Pd2Al (space group #62); r2SCAN meta-GGA; E_f: -0.83 eV atom⁻¹
Mg2Ni2AuZn5 (space group #127); r2SCAN meta-GGA; size of the Ni NMR quadrupolar coupling C_Q: 3.26 MHz; highest ν_NQR(Ni): 1.88 MHz
Ca3ZnGe5O14 (space group P321); r2SCAN meta-GGA; rms vibrational amplitude of calcium along a single axis at T = 298 K: 0.096 angstrom; rms vibrational amplitude of zinc along a single axis at T = 298 K: 0.088 angstrom; rms vibrational amplitude of germanium along a single axis at T = 298 K: 0.080 angstrom; rms vibrational amplitude of oxygen along a single axis at T = 298 K: 0.103 angstrom
ScRh2Sn2 (space group #59); r2SCAN meta-GGA; average net Bader charge per Sc atom: 1.59 e; average net Bader charge per Rh atom: -1.11 e; average net Bader charge per Sn atom: 0.31 e
MgAl2C2(10-11) (P-3m1)/Ca4As2O(001) (I4/mmm); r2SCAN+rVV10; W_sep: 0.897 J/m²; shortest distance across the interface: 2.62 angstrom; dipole potential step across the interface: 0.403 eV
OsSb2O7 (space group #14); r2SCAN+rVV10; volume per atom: 11.1 A^3/atom
LaNi2AsN (space group #63), (100) surface plane, top layer LaNi2AsN, then LaNi2AsN; r2SCAN meta-GGA; average surface stress (f_xx + f_yy)/2 (positive in tension): 0.9 N/m
Ni3PtSi4 (space group #6), (100) surface plane, top layer Si, then 2 Ni; r2SCAN meta-GGA; E_vac − E_F: 4.84 eV
Al3BSb3As (space group Amm2); DFT (PBEsol); compression modulus: 66 GPa
MnSb2O6Se (space group C2/c); r2SCAN+U; Weiss temperature: -16 K
RbZnPuSe3 (space group #63); r2SCAN+rVV10; N_v at 300 K: 4.4e+19 cm⁻³; energy separation to the next valence band of the same spin: 0.10 eV; energy offset to the valence-band maximum of the other spin channel: 1.28 eV
Ca2(Se2O5)(SeO3) (space group P-1), interstitial Ca, in the growth that favours it most; r2SCAN with HSE06 band edges (remark: further charges may be stable); charge-state +2 formation energy (E_F at the VB maximum): -1.26 eV; charge-state +1 formation energy (E_F at the VB maximum): 0.87 eV; charge-state 0 formation energy (E_F at the VB maximum): 3.62 eV
ZrF4 (space group #14), F_i, under the most favorable growth conditions for the defect; r2SCAN with HSE06 band edges; formation energy (E_F = E_g/2): 0.88 eV
CuPt-ordered In2AsP (space group R3m); r2SCAN+rVV10; rms vibrational amplitude of indium along a single axis at T = 0 K: 0.041 angstrom; rms vibrational amplitude of arsenic along a single axis at T = 0 K: 0.042 angstrom; rms vibrational amplitude of phosphorus along a single axis at T = 0 K: 0.050 angstrom
Sc6CuAuIn4 (space group I4/mmm), +1.5% biaxial strain in the (001) plane; r2SCAN meta-GGA (remark: without LO-TO splitting); maximum zone-center phonon frequency (no LO-TO splitting): 241 1/cm
Li3LaBi2 (space group #164); HSE06 + spin-orbit coupling; undoped conductivity σ divided by scattering time τ at 300 K: 12 ×10¹⁸ per Ω m s; undoped conductivity σ divided by scattering time τ at 600 K: 15 ×10¹⁸ per Ω m s; undoped conductivity σ divided by scattering time τ at 900 K: 20 ×10¹⁸ per Ω m s
NiCuP (space group #129); r2SCAN meta-GGA; G-modulus: 35.0 GPa; Young's modulus E: 97.7 GPa; Poisson's ratio: 0.40; ρ: 7.05 g/cm³; B: 154 GPa; Ranganathan–Ostoja-Starzewski anisotropy index: 1.5
CeTeI (space group #59); r2SCAN+rVV10 shifted to the HSE06 gap; n (E ∥ a, λ = 589 nm): 2.35; refractive index n along [010] at λ = 589 nm: 2.45; n_c(589 nm): 2.25
calcium(110) (Fm-3m)/MgMoN2(10-12) (P63/mmc); r2SCAN+rVV10 (remark: this method failed a lab check: work of separation); W_sep: 1.86 J/m²
Ca4AsBr5 (space group #12); HSE06 hybrid DFT; calculated bandgap energy: 2.72 eV
ZnGa6Al2 (space group P-6m2); r2SCAN meta-GGA; ρ: 5.80 g/cm³
Fm-3m K2Te(110) on Fd-3m MgAl2O4(110); r2SCAN+rVV10 with HSE06 band edges; valence band offset of the film with respect to the substrate: 1.98 eV; conduction band offset of the film with respect to the substrate: -2.51 eV
AlPuF6 (space group Fm-3m); r2SCAN meta-GGA; E_f: -3.94 eV atom⁻¹
TiPdIn2 (space group #63); r2SCAN meta-GGA; occupation n_3d per Ti atom: 2.8; centroid of the occupied Ti 3d PDOS (E_F = 0): -1.35 eV; occupation n_4d per Pd atom: 9.3; centroid of the occupied Pd 4d PDOS (E_F = 0): -3.68 eV; occupation n_5s per In atom: 1.1; centroid of the occupied In 5s PDOS (E_F = 0): -6.20 eV
C10H12O8 (space group P-1), at 2 GPa; HSE06+D3; calculated bandgap energy: 4.55 eV
YAu2InAl (space group #129); DFT (PBEsol); E_f: -0.59 eV atom⁻¹
β-Al1.5Ga0.5O3/β-Al0.25Ga1.75O3 on β-Al1.5Ga0.5O3(010); a dielectric-dependent hybrid + spin-orbit coupling (remark: this method failed a lab check: barrier for holes); valence band offset of the first layer with respect to the second layer: -0.200 eV
Sr3Rh2Au2Ge4 (space group #71); r2SCAN meta-GGA; occupation n_4p per Ge atom: 3.3; centroid of the occupied Ge 4p PDOS (E_F = 0): -3.08 eV
KLiAl2Cl8 (space group R-3); r2SCAN+rVV10; occupation n_3p per K atom: 6.0; normalized first moment of the occupied K 3p projected density of states about the VBM: -11.41 eV; occupation n_3p per Al atom: 1.5; occupation n_3p per Cl atom: 5.5; normalized first moment of the occupied Cl 3p projected density of states about the VBM: -1.29 eV
BaSr2CaZn (space group #123); r2SCAN meta-GGA; compression modulus: 16 GPa
Ca6Co3ScO12 (space group #5); r2SCAN+U; second-order elastic constant C11: 263 GPa; second-order elastic constant C12: 83.6 GPa; second-order elastic constant C13: 106 GPa; second-order elastic constant C22: 236 GPa; second-order elastic constant C23: 83.4 GPa; second-order elastic constant C33: 246 GPa
Ca2Co5B4 (space group Fmmm); r2SCAN meta-GGA; R(450 nm): 43 %; R(550 nm): 50 %; R(633 nm): 48 %; R(650 nm): 48 %